Computed values

Formula, Space group, Theory, Result
Fe₉AlGa₂, "P-3m1, trigonal", HSE03, unit cell volume 155.6 Å³; number of formula units Z 1
bcc indium, -, r2SCAN, unit cell volume 53.42 Å³; number of atoms in the cell 2
θ-tantalum mononitride, "P-6m2, hexagonal", TPSS, unit cell volume 21.79 Å³; number of atoms in the cell 2
Mo₂Ni, "I4/mmm, tetragonal", r2SCAN, unit cell volume 83.16 Å³; number of atoms in the cell 6; volume per atom 13.86 Å³
LaCoN₂, "P4/nmm, tetragonal", r2SCAN, unit cell volume 103.9 Å³; number of formula units Z 2
Ti₃MoS₈, "P-6m2, hexagonal", PBE+D3(BJ), unit cell volume 215.6 Å³; number of formula units Z 1
K2NaI2Br, Immm, r2SCAN, unit cell volume 463.1 Å³; number of formula units Z 2
Mo₃SClF₂₃, "P1, triclinic", optB86b-vdW, unit cell volume 423.1 Å³; number of atoms in the cell 28
SnSiGe2, Pm, SevenNet-0 (machine-learned potential), unit cell volume 306.1 Å³; number of formula units Z 3
Pd₂Cu₂Au₅In₃, "P4/mmm, tetragonal", r2SCAN, unit cell volume 202.8 Å³; number of formula units Z 1
CuAu-ordered InGaP₂, "P-4m2, tetragonal", PET-OMAD-S (machine-learned potential), unit cell volume 90.70 Å³; number of formula units Z 1
MgHgS2, Pmc21, HSE06, unit cell volume 194.2 Å³; number of formula units Z 2
Si₂O(BO₃)₂, "Cc, monoclinic", r2SCAN, unit cell volume 507.3 Å³; number of formula units Z 4
LaLuAl2O6, R3, PBE, "unit cell volume (hexagonal axes, Z = 3) 323.4 Å³"
Mo2Au, I4/mmm, PBEsol, unit cell volume 94.34 Å³; number of formula units Z 2
SnSi4Ge5, Imm2, PET-OMAD-S (machine-learned potential), unit cell volume 449.3 Å³; number of atoms in the cell 20